Computed values

MnNi₃Ge₂ in P6₃/mmc
functional: DFT (r2SCAN)
unit cell volume: 148.6 Å³
number of formula units Z: 2
volume per atom: 12.38 Å³

rhombohedral SbI3 in R-3
functional: PBE+D3(BJ)
unit-cell volume (hexagonal axes): 968.5 Å³
number of atoms in the cell: 24

NbRh₂ in P6₃/mmc
functional: r2SCAN+rVV10
conventional cell volume: 90.26 Å³
number of atoms in the cell: 6

NiClBr in R3m
functional: PET-OMat-S+D3(BJ) (machine-learned potential)
conventional cell volume (hexagonal axes, 9 atoms): 189.4 Å³